Computed values

When GaSb<sub>3</sub>O<sub>6</sub> [Cmc2<sub>1</sub>] is calculated with r2SCAN, the unit-cell volume is 642.0 Å³ and the number of formula units Z is 4.
When NiPd<sub>2</sub>F<sub>6</sub> [P2<sub>1</sub>/c] is calculated with r2SCAN+U, the unit-cell volume is 232.7 Å³ and the number of atoms in the cell is 18.
We ran PET-OMat-S (machine-learned potential) on Sn2Ge2Te3Se [Cm] and found that its unit-cell volume is 485.9 Å³, its number of formula units Z is 2 and its volume per atom is 30.37 Å³.
We ran HSE06+D3 on C<sub>7</sub>H<sub>4</sub>I<sub>2</sub>O [P2<sub>1</sub>] and found that its unit-cell volume is 434.4 Å³, its number of formula units Z is 2 and its volume per atom is 15.51 Å³.
When Pb<sub>2</sub>FeSe<sub>2</sub>Te [P3m1] is calculated with PBEsol, the unit-cell volume is 152.5 Å³ and the number of formula units Z is 1.
When GaAlSb<sub>2</sub> [Cm] is calculated with PET-MAD-S 1.6 (machine-learned potential), the unit-cell volume is 701.4 Å³, the number of formula units Z is 6 and the volume per atom is 29.23 Å³.
We ran PBE on Pt$_2$FeCrP$_2$ [P$\bar{6}$2m, #189] and found that its unit-cell volume is 252.6 Å³ and its number of atoms in the cell is 18.
We ran r2SCAN on Bi<sub>3</sub>FeO<sub>7</sub> [P2<sub>1</sub>] and found that its unit-cell volume (Z = 2) is 305.4 Å³ and its volume per atom is 13.88 Å³.
We ran r2SCAN on Nb<sub>5</sub>Ag<sub>2</sub> [I4/mmm] and found that its unit-cell volume is 249.9 Å³ and its number of atoms in the cell is 14.
We ran r2SCAN+rVV10 on patronite vanadium tetrasulfide and found that its unit-cell volume (Z = 8) is 840.8 Å³ and its volume per atom is 21.02 Å³.
When In<sub>3</sub>AlAs<sub>2</sub>SbP [Cm] is calculated with PET-OMAD-S (machine-learned potential), the unit-cell volume is 440.5 Å³ and the number of formula units Z is 2.
When BaP<sub>2</sub> [C222<sub>1</sub>] is calculated with r2SCAN+rVV10, the unit-cell volume (12 atoms) is 355.1 Å³ and the volume per atom is 29.59 Å³.